DFT results

Mg2CoGe6 [Cmce]
functional: DFT (r2SCAN)
unit-cell volume (Z = 8): 1293 Å³

NiRuMo$_{2}$ [I4/mmm]
functional: MACE-MPA-0 (machine-learned potential)
conventional cell volume: 112.8 Å³
number of formula units Z: 2

Sn$_{2}$CdMgAs$_{4}$ [I-4]
functional: r²SCAN+rVV10
conventional cell volume: 442.2 Å³
number of formula units Z: 2
volume per atom: 27.64 Å³

GaIn [R-3m]
functional: SevenNet-0 (machine-learned potential)
cell volume (hexagonal axes, 6 atoms): 143.9 Å³
volume per atom: 23.98 Å³

Al$_{2}$Hg$_{2}$CaBa [P-3m1]
functional: DFT (r2SCAN)
volume of the unit cell: 161.5 Å³
number of atoms in the cell: 6
volume per atom: 26.92 Å³

B1 NaBr
functional: PET-OMat-S (machine-learned potential)
unit cell volume (8 atoms): 220.0 Å³

Al$_{2}$Sr$_{2}$O$_{5}$ [Immm]
functional: rigid-ion Morse (force field)
remark: doubtful: it relaxed to a cell whose proportions differ from the given one's by over 8%
cell volume V (18 atoms): 347.0 Å³
volume per atom: 19.28 Å³

Au$_{6}$Mg$_{3}$CaLi$_{2}$ [Cmmm]
functional: OFR2
unit-cell volume (24 atoms): 423.2 Å³

Cs$_{2}$C$_{14}$Te$_{3}$ [P1]
functional: r²SCAN+rVV10
volume of the conventional unit cell (Z = 1): 397.3 Å³

CoCaO$_{2}$ [P2$_{1}$/m]
functional: DFT (r2SCAN)
unit cell volume (Z = 2): 94.24 Å³

CaSc2HfO6 [R-3]
functional: BLYP
unit-cell volume (hexagonal axes): 441.2 Å³
number of formula units Z: 3

KVMoO6 [P21]
functional: r²SCAN+rVV10
cell volume V: 242.3 Å³
number of formula units Z: 2

rock-salt HgS [Fm-3m]
functional: PET-MAD-S 1.6 (machine-learned potential)
unit cell volume: 169.8 Å³
number of formula units Z: 4
volume per atom: 21.23 Å³

PbHgAg$_{2}$Te$_{4}$ [I-42m]
functional: DFT-PBEsol
volume of the conventional unit cell: 538.5 Å³
number of formula units Z: 2
volume per atom: 33.66 Å³

HgCd$_{3}$Te$_{4}$ [R3m]
functional: DFT-PBEsol
volume of the unit cell (hexagonal axes): 823.7 Å³
number of atoms in the cell: 24

Pb$_{4}$CaS$_{5}$ [I4/m]
functional: DFT (r2SCAN)
unit cell volume (20 atoms): 520.9 Å³